According to r2SCAN, triclinic FeRhPt₄ (space group P1̄) has a shortest Fe–Rh bond length of 2.65 Å, a shortest Fe–Pt bond length of 2.67 Å and a nearest-neighbour spacing d(Pt–Pt) of 2.70 Å.
According to HSE06, inverse perovskite Ba3PbO (space group Pm-3m) has a polycrystalline longitudinal sound velocity of 3.408 km s⁻¹, a S-wave velocity of the polycrystalline material of 2.066 km s⁻¹ and an elastic Debye temperature θD of 211.9 K.